{"compound": "orthorhombic AlGa2Rh2NiHf3", "space_group": "#38", "method": "DFT-r2SCAN", "wavelength of the dip in R(λ) [nm]": 560, "dip reflectance [%]": 50}
{"compound": "MgSiAsP", "space_group": "Cc", "system": "Nb on Si's site", "method": "r²SCAN with HSE06 band edges", "full width at half maximum of the emission band at 300 K for electron capture at charge +1 [eV]": 0.21}
{"compound": "PdHCl5", "space_group": "Cm", "method": "r²SCAN+rVV10", "enthalpy of formation [eV per atom]": -0.53}
{"compound": "amorphous As20Sb11Te69", "method": "r²SCAN+rVV10", "remark": "a learned potential made the glass", "mass density [g/cc]": 5.65}
{"compound": "tetragonal Cu5Y4Ca", "space_group": "#123", "method": "DFT-r2SCAN", "enthalpy of formation [eV per atom]": -0.18}
{"compound": "Sr7MgHg8S16", "space_group": "P-1", "method": "HSEsol", "computed Eg [eV]": 3.09}
{"compound": "monoclinic Nb2TaO5", "space_group": "#8", "method": "DFT-r2SCAN", "enthalpy of formation [eV per atom]": -2.65}
{"compound": "rhombohedral AgRb3S2", "space_group": "#167", "method": "r²SCAN+rVV10", "dE_g/dP [meV/GPa]": 112, "computed volume deformation potential of the band gap aV [eV]": -2.29, "computed dE_g^dir/d ln V [eV]": -2.29, "B [GPa]": 20.5}
{"compound": "TaCrB2", "space_group": "Pm", "method": "DFT-r2SCAN", "electronic DOS in a window of about ±0.4 eV centered on the Fermi energy [states/eV per atom]": 0.475}
{"compound": "(301) tetragonal GaMg8 surface", "space_group": "#139", "system": "terminated by GaMg8 over GaMg8", "method": "DFT-r2SCAN", "Mg surface-atom displacement along the outward normal, referenced to the slab center [Å]": 0.06, "Ga surface-atom displacement along the outward normal, referenced to the slab center [Å]": -0.14}
{"compound": "trigonal GaNiAgSc", "space_group": "#164", "method": "TM", "electronic DOS in a window of about ±0.2 eV centered on the Fermi energy [states/eV per atom]": 0.529}
{"compound": "orthorhombic Mn", "space_group": "#63", "method": "DFT-r2SCAN", "manganese 3d density of states at the Fermi energy per eV per manganese atom": 0.52}
{"compound": "tetragonal InZn4Rh5", "space_group": "#123", "method": "DFT-r2SCAN", "ρλ figure of merit along the worst transport axis [×10⁻¹⁶ Ω m²]": 14.0}
{"compound": "tetragonal ReNa3O4", "space_group": "#121", "method": "r²SCAN+D3(BJ)", "electron effective mass m* [m_0]": 2.82}
{"compound": "orthorhombic PdBa", "space_group": "#62", "method": "DFT-r2SCAN", "modulus of rigidity (G) [GPa]": 14.1, "modulus of elasticity [GPa]": 37.4, "negative ratio of transverse to axial strain": 0.33, "ρ [g/cc]": 6.62, "B [GPa]": 35.7, "AU": 0.39}
{"compound": "orthorhombic W3Zr", "space_group": "#71", "method": "EAM (force field)", "average volume per atom [Å³/atom]": 16.9}